Simulation summary

compound & symmetry & theory & result \\
\hline
Rb$_2$ZrF$_6$ & P$\bar{3}$m1, trigonal & optB88-vdW & cell volume V 154.6 Å³; number of formula units Z 1; volume per atom 17.18 Å³ \\
K$_5$NpO$_4$(O$_2$)$_2$ & I$\bar{4}$, tetragonal & r²SCAN & cell volume V 460.9 Å³; number of formula units Z 2 \\
LaNiIr$_2$ & R$\bar{3}$m, rhombohedral & r²SCAN & cell volume V (hexagonal axes, Z = 9) 623.9 Å³ \\
GaIn$_4$As$_5$ & Cm, monoclinic & PET-OMAD-S (machine-learned potential) & cell volume V 541.8 Å³; number of formula units Z 2; volume per atom 27.09 Å³ \\
Sc$_8$SnSiGe$_2$S$_4$ & C2/m, monoclinic & MACE-MPA-0 (machine-learned potential) & cell volume V 628.6 Å³; number of formula units Z 2 \\
BaY$_2$CuO$_5$ & Pnma, orthorhombic & PBEsol & cell volume V (Z = 4) 482.0 Å³ \\
GaAlSb2 & P3m1 & PET-MAD-S 1.6 (machine-learned potential) & cell volume V 116.9 Å³; number of formula units Z 1 \\
AuPdSn$_2$ & P$\bar{3}$1m, trigonal & MACE-MPA-0 (machine-learned potential) & cell volume V (12 atoms) 266.6 Å³ \\